We ran SevenNet-l3i5+D3(BJ) (machine-learned potential) on trigonal HfO$_2$ (P3$_1$21) (remark: doubtful) and found that its cell volume V is 223.0 Å³ and its number of formula units Z is 3.

When rhombohedral Au$_4$CaP$_2$ (R$\bar{3}$m) is calculated with PET-MAD-S 1.6 (machine-learned potential), the unit cell volume (hexagonal axes) is 400.4 Å³ and the number of atoms in the cell is 21.